First-principles data

Within derived from displacements and Berry phases for the dielectric response (r2SCAN+U), Li5Fe3As2O10 (#1) is found to have a lowest IR-active phonon frequency of 102 cm-1.
Within derived from displacements and Berry phases for the dielectric response (r2SCAN), Ba2LaRuO6 (#12) is found to have a lowest IR-active phonon frequency of 97 cm-1.